We ran r2SCAN on Y2WC2 in P4_2/mnm, No. 136 and found that its field gradient Vzz (Y) is -13.2 ×10²¹ V/m², its field gradient's asymmetry (Y) is 0.00, its field gradient Vzz (W) is -23.2 ×10²¹ V/m² and its field gradient's asymmetry (W) is 0.08.

When TaSe2 in R-3m, No. 166 is calculated with r²SCAN+D3(BJ), the density of states within about 0.4 eV of the Fermi level is 0.466 states/eV per atom.

We ran r²SCAN+U on NaRuMo2O8 in C2/m, No. 12 and found that its site moments (Ru) is 0.63 μB.

When CaLa2SnO6 in R-3, No. 148 is calculated with r2SCAN, the rms displacement at 298 K (Ca, c) is 0.078 Å, the rms displacement at 298 K (Ca, perpendicular to c) is 0.072 Å, the rms displacement at 298 K (La, c) is 0.105 Å, the rms displacement at 298 K (La, perpendicular to c) is 0.082 Å, the rms displacement at 298 K (Sn, c) is 0.065 Å and the rms displacement at 298 K (Sn, perpendicular to c) is 0.060 Å.

We ran HSE06 on CoCuAl2 in Imm2, No. 44 and found that its lowest optical phonon at the zone centre (negative if imaginary) is 153.7 cm⁻¹.

We ran r2SCAN on Sr2BiIn3O8 in R3m, No. 160 and found that its field gradient Vzz (Bi) is -9.57 ×10²¹ V/m², its field gradient's asymmetry (Bi) is 0.00, its quadrupole coupling size (Bi) is 97.6 MHz, its highest NQR line (Bi) is 16.3 MHz, its field gradient Vzz (In) is -6.71 ×10²¹ V/m² and its field gradient's asymmetry (In) is 0.72.

When holes in BaB2O4 in R-3c is calculated with r²SCAN+SOC, the highest power factor over relaxation time (300 K) is 12 ×10¹⁰ W/(m K² s), the highest power factor over relaxation time (600 K) is 12 ×10¹⁰ W/(m K² s) and the highest power factor over relaxation time (900 K) is 11 ×10¹⁰ W/(m K² s).

When KErTe2 in R-3m, No. 166 (T = 300 K) is calculated with r²SCAN+rVV10, the lattice thermal conductivity is 3.1 W/(m K), the isotopically pure lattice thermal conductivity is 3.2 W/(m K), the lattice thermal conductivity in 100 nm grains is 2.5 W/(m K), the lattice thermal diffusivity is 2.7 mm²/s, the isochoric heat capacity is 1.18 MJ/(m³ K) and the heat capacity weighted anharmonic linewidth percent of frequency is 1.4.